Calculated properties

Crystal & Functional & Remark & Result \\
\hline
Fm-3m CaS(100) on Cc Ga2Se3(010) & r2SCAN+rVV10 & - & work of separation 0.581 J/m²; shortest distance across 2.39 Å; interface dipole -1.49 eV \\
orthorhombic perovskite BaPbO₃(001) on a cubic BaZrO₃(110) substrate & r2SCAN+rVV10 & - & work of separation 2.88 J/m²; shortest distance across 2.09 Å; interface dipole 0.347 eV \\
Pb₃As₂Te₆ bilayer & r2SCAN+rVV10 & this method failed a lab check: work of separation & work of separation 0.375 J/m² \\
cubic AlAs(110) on a cubic CrN(100) substrate & r2SCAN+rVV10 & - & work of separation 1.02 J/m²; shortest distance across 1.94 Å; interface dipole 1.03 eV \\
Fm-3m ThO2(110) on F-43m AlP(110) & r2SCAN+rVV10 & - & work of separation 1.90 J/m²; shortest distance across 1.82 Å; interface dipole -3.62 eV \\
tetragonal HgCdTe₂(100) [zincblende (110)] on a tetragonal ZnP₂(001) substrate & r2SCAN+rVV10 & - & work of separation 0.42 J/m²; shortest distance across 2.49 Å; interface dipole 0.19 eV \\
cubic CoSi(111) on a trigonal SrZn₂P₂(0001) substrate & r2SCAN+rVV10 & this method failed a lab check: work of separation & work of separation 2.03 J/m² \\
cubic YMg(110) on a SiC(110) (F4̄3m) substrate & r2SCAN+rVV10 & this method failed a lab check: work of separation & work of separation 3.32 J/m² \\